{"formula": "Zr6Cu7Zn16", "sg": "Fm-3m", "xc": "r2SCAN", "permittivity at 633 nm (ε1)": -4.1, "permittivity at 633 nm (ε2)": 21}
{"formula": "Zr2RhZn2In6", "sg": "P4/mmm", "xc": "r2SCAN", "permittivity at 633 nm (ε1)": 5.9, "permittivity at 633 nm (ε2)": 23}
{"formula": "YHf3", "sg": "P6_3/mmc", "xc": "r2SCAN", "permittivity at 633 nm (ε1)": 0.89, "permittivity at 633 nm (ε2)": 24}
{"formula": "SrPt3Rh4O12", "sg": "Im-3", "xc": "r2SCAN", "permittivity at 633 nm (ε1)": 9.2, "permittivity at 633 nm (ε2)": 5.1}
{"formula": "Sc2HfNi", "sg": "Cmcm", "xc": "r2SCAN", "permittivity at 633 nm (ε1)": -0.68, "permittivity at 633 nm (ε2)": 17}
{"formula": "La6PdAu", "sg": "I4/mmm", "xc": "r2SCAN", "permittivity at 633 nm (ε1)": -17, "permittivity at 633 nm (ε2)": 21}
{"formula": "MgPdGa2", "sg": "Cmcm", "xc": "r2SCAN", "permittivity at 633 nm (ε1)": -10, "permittivity at 633 nm (ε2)": 14}
{"formula": "YAgAs2", "sg": "I4/mmm", "xc": "r2SCAN", "permittivity at 633 nm (ε1)": 5.2, "permittivity at 633 nm (ε2)": 13}
{"formula": "ScZrAg", "sg": "Cmcm", "xc": "r2SCAN", "permittivity at 633 nm (ε1)": -2.7, "permittivity at 633 nm (ε2)": 20}
{"formula": "HoNiAl2", "sg": "Cmcm", "xc": "r2SCAN", "permittivity at 633 nm (ε1)": -1.7, "permittivity at 633 nm (ε2)": 20}
{"formula": "MgIrSb", "sg": "Pnma", "xc": "r2SCAN", "permittivity at 633 nm (ε1)": -0.38, "permittivity at 633 nm (ε2)": 11}
{"formula": "Y3RhPt2InGe2", "sg": "Amm2", "xc": "r2SCAN", "permittivity at 633 nm (ε1)": 6.8, "permittivity at 633 nm (ε2)": 18}
{"formula": "Pd2Zn13", "sg": "C2/m", "xc": "r2SCAN", "permittivity at 633 nm (ε1)": -15, "permittivity at 633 nm (ε2)": 25}
{"formula": "FeNiRh6", "sg": "P4/mmm", "xc": "r2SCAN", "permittivity at 633 nm (ε1)": -25, "permittivity at 633 nm (ε2)": 36}
{"formula": "NbWPt14", "sg": "P4/mmm", "xc": "r2SCAN", "permittivity at 633 nm (ε1)": -17, "permittivity at 633 nm (ε2)": 36}
{"formula": "Mg2Pd5Sn", "sg": "Pbam", "xc": "r2SCAN", "permittivity at 633 nm (ε1)": -12, "permittivity at 633 nm (ε2)": 20}